DFT results

Ru2TiIn (Fm-3m) by r2SCAN => shear modulus G 83 GPa, modulus of elasticity in tension 219 GPa
L12 ScIn3 by PET-OMAD-S (machine-learned potential) => G_VRH 26.52 GPa, aggregate Young's modulus Y (VRH) 69.76 GPa, stiffness matrix element C11 95.53 GPa, stiffness matrix element C12 46.62 GPa, stiffness matrix element C44 27.99 GPa, ν (Hill average) 0.315
ZrOTe (R-3m) by r²SCAN+rVV10 => shear modulus G 30 GPa, modulus of elasticity in tension 74 GPa
RbInBr2 (P4/nmm) by r²SCAN+rVV10 => decomposition energy ΔE_d (compound minus competing phases) 39 meV per atom
FeO (C2/c), gap: HSE06, wavelength: 589, thickness: 500 by r²SCAN+U with independent particles and HSE06's gap, at long wavelengths => zero-frequency IPA refractive index n(0) 2.18, Δn(ω→0) in the IPA 0.050; vs measured: FeO (wüstite, Fm-3m): refractive index 2.32 (at 589 nm)
rock-salt PbSe (Fm-3m) by r²SCAN+rVV10 => decomposition energy ΔE_d (compound minus competing phases) -357 meV per atom
Mg3Ru4Sb3 (I4/mmm) by r2SCAN => mean atomic volume 17.9 Å^3/atom
K3Cu4F12 (I4mm) by r2SCAN => E_f -2.19 eV atom⁻¹
Cr3NiB6 (Amm2) by PBE => length of lattice vector a 2.957 Å, lattice parameter b 2.960 Å, cell length c 17.86 Å
Li2AuSn (F-43m) by PBEsol (remark: without LO-TO splitting) => ω_max(Γ) 345 cm-1
Na11Pd2Au7 (C2/m) by r2SCAN => ρ_calc 7.28 g/cc, decomposition energy ΔE_d (compound minus competing phases) 28 meV per atom, cohesive energy E_c 2.48 eV atom⁻¹, DOS at the Fermi level 0.27 per eV per atom
KUNbO6 (Pbcm) by r2SCAN => magnetization M 0.00 Bohr magnetons per atom
O2H5Br (Pm) by optB86b-vdW => magnetization M 0.00 Bohr magnetons per atom
LaZnPO (P4/nmm) by PET-OMAD-S (machine-learned potential) => lowest optical phonon frequency at Γ (imaginary shown as negative) 43.56 cm-1
Hg2SnBr6 (C2/m) by r²SCAN+rVV10 => frequency of the lowest-lying optic mode at the zone centre 16 cm-1, maximum phonon frequency ω_max at Γ (with NAC) 208 cm-1
PbGeS2 (P2_1) by r²SCAN+rVV10 => decomposition energy ΔE_d (compound minus competing phases) 37 meV per atom
ordered W0.5Mo0.5Si2 (C2/m), (100)-oriented surface, 3.9 Å film by MACE-MPA-0 (machine-learned potential) => surface energy σ 2.16 J/m²
LaSBr (P21/c) by HSE06 => computed band gap E_g 3.71 eV
BiGa4AsTe4 (P3m1) by HSE06 => computed min. direct gap 0.72 eV
Rb2PdCl4 (P4/mmm) by r²SCAN+rVV10 => ρ_calc 3.18 g/cc, decomposition energy ΔE_d (compound minus competing phases) -10 meV per atom, cohesive energy E_c 3.29 eV atom⁻¹
K4AlTaCl12 (R-3m), +0.8% biaxial strain in the (10-10) plane by PBEsol => hole conductivity effective mass (directional harmonic mean) 2.053 m0, total energy per atom referenced to zero strain -0.288 meV per atom, avg. in-plane stress (+ = tension) 0.149 GPa
hcp Re (P6_3/mmc), at 4 GPa by LDA (VWN) => DOS near E_F (about ±0.2 eV) 0.845 states/eV per atom, mean magnitude of the group velocity on the Fermi surface 5.665 10⁵ m/s
CsPdCl3 (P6_3/mmc) by r²SCAN+rVV10 => magnetization M 0.00 Bohr magnetons per atom
TiSnS4 (I-4) by PBEsol => conduction-band effective mass 0.65 m0
Sr2FeSb4 (C2) by r2SCAN => computed band gap E_g 0.00 eV
L12 ScAl3 (Pm-3m) by TPSS => computed band gap E_g 0.00 eV
Si: the Si(001) surface with 1 Al and 3 N added, structure 3d43af by PBEsol => net change in energy since the start -3.63 eV
Tc4Fe2AlGe (R-3m) by PBE => E_f -0.12 eV atom⁻¹
NaLi2BN2 (I4/mmm) by HSE06 => computed band gap E_g 3.42 eV
Zn4SiTe6 (P-42m) by HSE06 => computed min. direct gap 1.59 eV
GaVO4 (I-4) by r2SCAN => mean atomic volume 19.5 Å^3/atom
Ra2AgAu (Amm2) by r2SCAN => mean atomic volume 37.6 Å^3/atom